DFT results

GdGa3O6 (R3), uniaxial strain ε = -2.4% along [0001] by GGA-PBEsol -> net magnetic moment 0.70 μB/atom
hafnium carbodiimide (Pbcn) by r2SCAN+rVV10 -> net magnetic moment 0.00 μB/atom
AcBiCr2O6 (R3) by r2SCAN+U -> net magnetic moment 0.00 μB/atom
CaCrMoO4 (Pmmn) by r2SCAN+U -> net magnetic moment 0.00 μB/atom
CrRhSbO6 (P4_2nm) by r2SCAN+U -> net magnetic moment 0.22 μB/atom
NaSbN2 (I-42d) by r²SCAN -> net magnetic moment 0.00 μB/atom
SrScPuO6 (P-31c) by r²SCAN -> net magnetic moment 0.11 μB/atom
olivine-type CaYGaO4 by HSE -> net magnetic moment 0.00 μB/atom
YbSe2 (P4/nmm) by r²SCAN -> net magnetic moment 0.21 μB/atom
FePt2 (I4/mmm) by r²SCAN -> net magnetic moment 1.30 μB/atom
PuGe2 (I41/amd) by r²SCAN -> net magnetic moment 0.00 μB/atom
Sr3Fe3SbSi2O14 (P321) by r2SCAN+U -> net magnetic moment 0.22 μB/atom
NbV2Si (Cmcm) by r²SCAN -> net magnetic moment 0.00 μB/atom
LiSrRu2O8 (C2/m) by r²SCAN -> net magnetic moment 0.25 μB/atom
KIrO3 (Pn-3) by r²SCAN -> net magnetic moment 0.00 μB/atom
LiAlW2O8 (Cm) by r2SCAN+U -> net magnetic moment 0.00 μB/atom